r2SCAN+U predicts that CoZn3O4 in Pmn2_1, No. 31 has an elastic shear modulus of 39.9 GPa, an E of 110 GPa, a Poisson's ratio of 0.38, a calculated density of 5.58 g/cm^3, a modulus of hydrostatic compression of 149 GPa and a universal elastic anisotropy index of 0.09.
r2SCAN gives KScHBP2O9 in P-1 an elastic shear modulus of 33.3 GPa, an E of 83.7 GPa, a Poisson's ratio of 0.26, a calculated density of 2.79 g/cm^3, a modulus of hydrostatic compression of 53.9 GPa and a universal elastic anisotropy index of 1.2.
r2SCAN+U predicts that Na3Mn2SbO6 in C2/m has an elastic shear modulus of 58.8 GPa, an E of 148 GPa, a Poisson's ratio of 0.26, a calculated density of 4.69 g/cm^3, a modulus of hydrostatic compression of 99.2 GPa and a universal elastic anisotropy index of 0.36.
r2SCAN gives 2H-indium(III) arsenide an elastic shear modulus of 28 GPa and an E of 73 GPa. Measurements on InAs (F-43m) find a shear modulus of 28 GPa and a Young's modulus of 74 GPa.
r2SCAN predicts that WCoP in Pnma has an elastic shear modulus of 129 GPa and an E of 336 GPa.
r2SCAN predicts that Zr2Se3 in C2/m, No. 12 has an elastic shear modulus of 42 GPa and an E of 105 GPa.
r2SCAN gives Ir2Rh5Co in I4/mmm, No. 139 an elastic shear modulus of 167 GPa, an E of 420 GPa, a Poisson's ratio of 0.26, a calculated density of 14.6 g/cm^3, a modulus of hydrostatic compression of 286 GPa and a universal elastic anisotropy index of 0.29.
r2SCAN predicts that V2MnCo3Ga2 in Pn-3m has an elastic shear modulus of 107 GPa, an E of 267 GPa, a Poisson's ratio of 0.25, a calculated density of 8.27 g/cm^3, a modulus of hydrostatic compression of 177 GPa and a universal elastic anisotropy index of 0.83.